| Crystal | Space group | System | Theory | Remark | Result |
|---|---|---|---|---|---|
| Y3Mg4Ag | P4/mmm, #123 | - | DFT-r2SCAN | - | states at the Fermi level 0.70 per eV per atom |
| Ag2TeO5 | Cc, #9 | - | DFT-r2SCAN | - | field gradient Vzz (Te) 10.9 ×10²¹ V/m²; field gradient's asymmetry (Te) 0.17 |
| Ta6FeIr | Pm-3, #200 | - | DFT-PBEsol | - | theoretical band gap 0.0 eV |
| NaCuAsO4 | I-4, #82 | - | PBEsol+U | doubtful | mean electron effective mass 7.54 m_e |
| Au8Al | I4/mmm | - | SevenNet-l3i5 (machine-learned potential) | - | lowest optical phonon at the zone centre (negative if imaginary) 42.76 cm⁻¹ |
| Li4Ni3Ti5O16 | P1 | - | r²SCAN+U+rVV10 | - | bulk modulus 132 GPa |
| TaCoRuIn | F-43m, #216 | - | DFT-r2SCAN | - | absorption of a small sphere in water (400 to 700 nm) 6.5 μm²/μm³; absorption of a small sphere in water (700 to 1350 nm) 3.4 μm²/μm³ |
| Ca2LaPd2 | P21/m | - | DFT-r2SCAN | - | wavelength (dip in reflectance) 430 nm; reflectance (dip in reflectance) 36 % |
| YIr2Al9 | I41/amd | - | DFT-r2SCAN | - | unscreened plasma energy of free electrons 2.38 eV; least unscreened plasma energy over polarisations 2.02 eV; lowest plasmon 17.58 eV; sunlight absorbed by an opaque piece 39 %; daylight through a 10 nm film 16 %; width of hyperbolic range 0.00 eV |
| Ba4SbAsI2 | P2/m | - | r²SCAN+rVV10 shifted to the HSE06 gap | - | refractive index at long wavelengths 2.45; electronic permittivity 5.99; refractive index at 589 nm 2.78; birefringence at long wavelengths 0.028; birefringence at 589 nm 0.082; onset of direct absorption at 1 per μm 1.65 eV |
| Au2Zn3Sn2 | P63/mmc | - | DFT-r2SCAN | - | nearest neighbours (Zn–Zn) 2.55 Å; nearest neighbours (Au–Zn) 2.59 Å; nearest neighbours (Au–Sn) 2.81 Å |
| Mg3MnRh4 | Pmmm, #47 | - | DFT-r2SCAN | metallic, and in good metals electrons carry most of the heat | bulk over shear modulus 1.93; longitudinal sound speed 5.50 km/s; transverse sound speed 3.05 km/s; mean sound speed 3.39 km/s; Debye temperature 415 K; minimum lattice thermal conductivity 1.1 W/(m K) |
| PTeS2 | P1, #1 | - | DFT-PBEsol | - | formation energy 0.0 eV/atom |
| C13H13N3O2 | P21, #4 | - | r²SCAN+rVV10 | - | energy above hull 284 meV/atom; cohesive energy 4.93 eV/atom; density 1.42 g/cm³ |
| CaAuAs | P4/nmm, #129 | - | r²SCAN+D3(BJ) | doubtful: it includes the strain energy of another functional's geometry | energy relative to the P-6m2 structure 140.7 meV/atom |
| Ba3Mn2RuO9 | R3m, #160 | - | DFT-HSE06 | - | theoretical band gap 1.8 eV |
| Fr3MnCl5 | I4/mcm, #140 | - | r²SCAN+U+rVV10 | - | energy above hull 17 meV/atom; density 4.68 g/cm³; formation energy with spin-orbit coupling -2.053 eV/atom |
| a-Te0.9In0.1 | - | - | r²SCAN+rVV10 | - | density 5.774 g/cm³; Young's modulus 20.740 GPa; mean coordination 2.630; mean bond length 2.875 Å |
| Cu4ZnO3 | P2/m, #10 | - | DFT-r2SCAN | - | largest atomic moment 0.61 μB; magnetisation 0.01 T; size of the spin polarisation at Fermi level 23 %; lead of parallel spins over the best other order -40.9 meV per magnetic atom |
| La5Ru2Ag | I4/mcm, #140 | - | DFT-r2SCAN | - | absorption of a small sphere in water (400 to 700 nm) 15 μm²/μm³; absorption of a small sphere in water (700 to 1350 nm) 4.5 μm²/μm³ |
| BaAg2P2 | I4/mmm, #139 | - | DFT-r2SCAN | - | unscreened plasma energy of free electrons 2.10 eV; least unscreened plasma energy over polarisations 1.99 eV; lowest plasmon 12.53 eV; sunlight absorbed by an opaque piece 62 %; daylight through a 10 nm film 38 %; width of hyperbolic range 0.00 eV |
| PdIn8Sn2 | C2/m, #12 | - | DFT-r2SCAN | - | plasma frequency 5.85 eV; rms Fermi velocity 9.37 ×10⁵ m/s; resistivity times mean free path 14.2 ×10⁻¹⁶ Ω m²; lowest plasma frequency 4.78 eV; highest plasma frequency 6.39 eV; resistivity times mean free path along best axis 12.3 ×10⁻¹⁶ Ω m² |
| CrRh3 | Pm-3m, #221 | (001) biaxial strain, ε_∥ = +2%, ε_⊥ = 0 | DFT-r2SCAN | - | density of states within about 0.2 eV of the Fermi level 1.073 states/eV per atom; mean Fermi velocity 4.762 10⁵ m/s; spin polarisation near the Fermi level 23.49 %; largest spin moment on one atom 2.817 μB |
| AgAu3S2 | R-3m, #166 | - | r²SCAN+rVV10 | - | shear modulus 7.1 GPa; Young's modulus 20.2 GPa; Poisson ratio 0.43; density 9.31 g/cm³; hydrostatic bulk modulus 33.5 GPa; universal anisotropy index 8.7 |